First-principles data

AlCoRuHf (F-43m)
functional: GGA-PBEsol
unit cell volume: 225.6 Å³
number of formula units Z: 4

LaBi2O4Cl (P4/mmm)
functional: PBEsol+D3(BJ)+U
unit cell volume: 134.4 Å³
number of formula units Z: 1

Sn₂CuAu (P-3m1)
functional: GGA-PBEsol
unit cell volume: 81.20 Å³
number of formula units Z: 1

L21 AlRu₂Ti
functional: r²SCAN+SOC
unit cell volume (Z = 4): 221.7 Å³

CuC₆N₂H₁₆Br₄ (P-1)
functional: r²SCAN+rVV10
unit cell volume (Z = 2): 660.0 Å³

Bi₂LaLiO₇ (I-4m2)
functional: PET-MAD-S 1.6 (machine-learned potential)
unit cell volume (Z = 2): 330.8 Å³

SnAuCu (P4/nmm)
functional: GGA-PBEsol
unit cell volume (Z = 2): 114.1 Å³
volume per atom: 19.01 Å³

V2Mo4Al3C3 (C2/c)
functional: r²SCAN
unit cell volume: 613.0 Å³
number of formula units Z: 4
volume per atom: 12.77 Å³

SnHgPb₂S₄ (Pmm2)
functional: PET-MAD-S 1.6 (machine-learned potential)
unit cell volume (Z = 1): 198.7 Å³
volume per atom: 24.84 Å³

Na₂KH₃Cl₆ (C2/m)
functional: PET-OMAD-S (machine-learned potential)
unit cell volume: 605.9 Å³
number of atoms in the cell: 24
volume per atom: 25.24 Å³

Zn3STe2 (P3m1)
functional: GGA-PBEsol
unit cell volume: 149.5 Å³
number of atoms in the cell: 6
volume per atom: 24.92 Å³

Bi₂YO₃Cl₃ (P2₁/m)
functional: r²SCAN+D4
unit cell volume: 331.6 Å³
number of formula units Z: 2
volume per atom: 18.42 Å³

RuYb₆O₁₂ (R-3)
functional: r²SCAN
unit cell volume (hexagonal axes, Z = 3): 721.1 Å³

V₂TaN₃ (P-6m2)
functional: GGA-PBE
unit cell volume (Z = 1): 56.91 Å³

orthorhombic NbAgO₃ (Pbcm)
functional: r²SCAN
unit cell volume: 489.2 Å³
number of formula units Z: 8

In₄FeMnO₈ (F-43m)
functional: GGA-PBEsol
remark: not the ground state
unit cell volume: 726.5 Å³
number of formula units Z: 4
volume per atom: 12.97 Å³

InLiLaCa (P4/nmm)
functional: GGA-PBEsol
unit cell volume (Z = 2): 226.5 Å³

Cu₂CdO₃ (Pmmn)
functional: HSE
unit cell volume (12 atoms): 143.7 Å³

Zn3NiTiSiO8 (R3m)
functional: CHGNet 0.3.0 (machine-learned potential)
unit cell volume (hexagonal axes): 442.1 Å³
number of atoms in the cell: 42

BiGa₄Zn (C2/m)
functional: r²SCAN
unit cell volume (Z = 4): 518.6 Å³
volume per atom: 21.61 Å³

SnTaSe₄ (P2/m)
functional: DFT-LDA
unit cell volume: 141.7 Å³
number of atoms in the cell: 6
volume per atom: 23.61 Å³

NbSc₇Au₈S₁₆ (C2/m)
functional: r²SCAN
unit cell volume: 1437 Å³
number of formula units Z: 2
volume per atom: 22.45 Å³

MnP-type NiSi
functional: GFN1-xTB (tight binding)
remark: doubtful: it relaxed to a cell whose proportions differ from the given one's by over 8%
unit cell volume: 111.5 Å³
number of formula units Z: 4

SnPt₁₂Hf₃ (P4/mmm)
functional: r²SCAN
unit cell volume (16 atoms): 258.4 Å³